Calculated properties

PBEsol run on MgZn5S4Te2 in Cm, no. 8 finished: unit cell volume (24 atoms) = 540.1 Å³
PET-OMat-S (machine-learned potential) run on PdAg3 in I4/mmm, no. 139 finished: volume of the conventional unit cell (8 atoms) = 136.6 Å³